Simulation summary

We ran r2SCAN+U+rVV10 on RbBiVI6 (space group P312) and found that its net spin moment is 0.00 μB per atom.